1. orthorhombic WP2: r2SCAN meta-GGA temperature coefficient of resistivity at room temperature 0.42 % per K, electrical resistivity at 77 K 3.0 μΩ cm, electrical resistivity ρ at room temperature of a 8 nm wire oriented along the most favourable of the three axes 60 μΩ cm, 300 K current-weighted mean free path of conduction electrons 17 nm, Drude relaxation time at room temperature 26 fs, electronic thermal conductivity LσT at room temperature (Wiedemann–Franz) 22 W m-1 K-1
2. orthorhombic NiMo2B2: r2SCAN meta-GGA temperature coefficient of resistivity at room temperature 0.43 % per K, electrical resistivity at 77 K 2.0 μΩ cm, electrical resistivity ρ at room temperature of a 8 nm wire oriented along the most favourable of the three axes 38 μΩ cm, 300 K current-weighted mean free path of conduction electrons 7.9 nm, Drude relaxation time at room temperature 18 fs, electronic thermal conductivity LσT at room temperature (Wiedemann–Franz) 31 W m-1 K-1
3. β-MoB: r2SCAN meta-GGA temperature coefficient of resistivity at room temperature 0.42 % per K, electrical resistivity at 77 K 1.1 μΩ cm, electrical resistivity ρ at room temperature of a 8 nm wire oriented along the most favourable of the three axes 18 μΩ cm, 300 K current-weighted mean free path of conduction electrons 6.5 nm, Drude relaxation time at room temperature 8.2 fs, electronic thermal conductivity LσT at room temperature (Wiedemann–Franz) 58 W m-1 K-1
4. Ru2BaGe2 (space group Fddd): r2SCAN meta-GGA temperature coefficient of resistivity at room temperature 0.36 % per K, electrical resistivity at 77 K 12 μΩ cm, electrical resistivity ρ at room temperature of a 8 nm wire oriented along the most favourable of the three axes 89 μΩ cm, 300 K current-weighted mean free path of conduction electrons 8.7 nm, Drude relaxation time at room temperature 25 fs, electronic thermal conductivity LσT at room temperature (Wiedemann–Franz) 10 W m-1 K-1
5. CuNiSc (space group Cmcm): r2SCAN meta-GGA temperature coefficient of resistivity at room temperature 0.36 % per K, electrical resistivity at 77 K 3.1 μΩ cm, electrical resistivity ρ at room temperature of a 8 nm wire oriented along the most favourable of the three axes 29 μΩ cm, 300 K current-weighted mean free path of conduction electrons 6.3 nm, Drude relaxation time at room temperature 13 fs, electronic thermal conductivity LσT at room temperature (Wiedemann–Franz) 36 W m-1 K-1
6. Sc2Ni2In (space group P4/mbm): r2SCAN meta-GGA temperature coefficient of resistivity at room temperature 0.36 % per K, electrical resistivity at 77 K 4.8 μΩ cm, electrical resistivity ρ at room temperature of a 8 nm wire oriented along the most favourable of the three axes 23 μΩ cm, 300 K current-weighted mean free path of conduction electrons 6.3 nm, Drude relaxation time at room temperature 14 fs, electronic thermal conductivity LσT at room temperature (Wiedemann–Franz) 24 W m-1 K-1